Simulation summary

- tungsten disulfide (space group R3m, no. 160): HSE06+D3 cell volume V (hexagonal axes, Z = 3) 150.6 Å³, volume per atom 16.73 Å³
- FeRu (space group Pm3̄m, no. 221): PBE conventional cell volume (2 atoms) 25.81 Å³
- half-Heusler MnPtSn: PET-OMATPES (a learned potential that was trained on r2SCAN), at its own relaxed structure and not DFT's unit cell volume 239.5 Å³, number of formula units Z 4
- H₂O₁₀U₃ (space group P1̄, no. 2): r²SCAN cell volume V (Z = 1) 216.6 Å³
- CdIn₄Se₈Zn (space group C2, no. 5): r²SCAN unit cell volume 795.5 Å³, number of formula units Z 2
- CsCl-type MnNi: PBE unit-cell volume (Z = 1) 24.84 Å³, volume per atom 12.42 Å³
- Be₂F₇LiNa₂ (space group P4̄2₁m, no. 113): r²SCAN volume of the conventional unit cell (Z = 2) 271.9 Å³
- LaSc₄ (space group I4/m, no. 87): vdW-DF-C09 cell volume 254.9 Å³, number of atoms in the cell 10
- GaLiO₁₃Sn₂Ta₂Zr (space group C222₁, no. 20): HSE06 conventional cell volume (80 atoms) 911.2 Å³
- maricite NaNiPO4 (space group Pnma): r²SCAN conventional cell volume 292.0 Å³, number of formula units Z 4
- monazite-type cerium(III) phosphate: PBEsol unit cell volume 296.9 Å³, number of atoms in the cell 24
- GeHf₃N₈Sn₂ (space group Pm, no. 6): PBE cell volume V (Z = 1) 222.2 Å³, volume per atom 15.87 Å³